DFT results

monoclinic Ta<sub>2</sub>Se (No. 12) by r²SCAN => G 69.3 GPa, elastic modulus 179 GPa, lateral contraction ratio ν 0.29, crystallographic density D<sub>x</sub> 13.2 g/cm³, bulk modulus B 143 GPa, universal anisotropy 0.14
rhombohedral Sr<sub>3</sub>MgAl<sub>8</sub> (No. 160) by r²SCAN => volume-normalized absorption cross section of a small nanosphere in water (400–700 nm) 15 μm²/μm³, volume-normalized absorption cross section of a small nanosphere in water (700–1350 nm) 4.2 μm²/μm³
trigonal TiMo<sub>2</sub>CoP<sub>4</sub> (No. 164) by r²SCAN => mean interband ε″ (800–2500 nm) 25
tetragonal Hf<sub>2</sub>PdAg<sub>3</sub> (No. 99) by r²SCAN => Hf 5d PDOS per atom integrated over occupied states 3.1, centroid of the occupied Hf 5d PDOS (E<sub>F</sub> = 0) -2.61 eV, Pd 4d PDOS per atom integrated over occupied states 9.2, centroid of the occupied Pd 4d PDOS (E<sub>F</sub> = 0) -3.63 eV, Ag 4d PDOS per atom integrated over occupied states 9.7, centroid of the occupied Ag 4d PDOS (E<sub>F</sub> = 0) -5.65 eV
Cu3Au-type TiIr<sub>3</sub>, at 300 K by r²SCAN (remark: metallic, and in good metals electrons carry most of the heat; the lattice part leaves out scattering by electrons, so may be too high) => Wiedemann–Franz electronic thermal conductivity at room temperature 55 W/mK, κ<sub>lat</sub> 16 W/mK, phonon thermal conductivity of the isotopically pure crystal 16 W/mK, lattice thermal conductivity κ<sub>L</sub> for 100 nm grains 9.8 W/mK, phononic thermal diffusivity 5.8 mm²/s, isochoric volumetric heat capacity 2.75 MJ/(m³ K), heat-capacity-weighted phonon–phonon linewidth in per cent of frequency 0.75
hexagonal AgCoO<sub>2</sub> (No. 194), C<sub>O</sub>, site 4f at 1/3 2/3 0.16 by r2SCAN with HSE06 band edges (remark: further charges may be stable) => reorganization energy for hole capture by the q = -1 defect 0.21 eV, mean phonon energy E<sub>ph</sub> for capture of a hole by the -1 charge state 32 meV, lower bound on the Huang–Rhys factor S for hole capture in charge state -1 6.7
Hg₄SSeTe₂ (P3m1) by GGA-PBEsol => lowest zone-center optical phonon frequency (negative if imaginary) 16.42 cm⁻¹
Sc3HfPt4 (Pmmm) by r²SCAN => Sc 3d PDOS per atom integrated over occupied states 1.8, centroid of the occupied Sc 3d PDOS (E<sub>F</sub> = 0) -3.04 eV, Hf 5d PDOS per atom integrated over occupied states 2.9, centroid of the occupied Hf 5d PDOS (E<sub>F</sub> = 0) -3.64 eV, Pt 5d PDOS per atom integrated over occupied states 9.0, centroid of the occupied Pt 5d PDOS (E<sub>F</sub> = 0) -3.93 eV
rhombohedral Pb<sub>2</sub>ZrTiO<sub>6</sub> (No. 160), Mo<sub>i</sub> by HSE (remark: further charges may be stable) => donor level (0/+) above E<sub>v</sub> 3.17 eV, donor level (0/+) below E<sub>c</sub> 0.73 eV, acceptor level (-/0) above E<sub>v</sub> 3.27 eV, acceptor level (-/0) below E<sub>c</sub> 0.64 eV
cubic C<sub>14</sub>H<sub>24</sub>Cl<sub>12</sub>MnN<sub>8</sub>Nb<sub>6</sub> (No. 225) by r2SCAN+rVV10 => magnetization 0.064 T
Sm2CoScO6 (P21/c), Mg replacing Sm by HSE (remark: further charges may be stable; 4f levels left out) => acceptor level (-/0) above E<sub>v</sub> 1.00 eV, acceptor level (-/0) below E<sub>c</sub> 3.31 eV
monoclinic NaAgPuCl<sub>5</sub> (No. 15) by r2SCAN+rVV10 => effective mass of electrons 16.00 m_0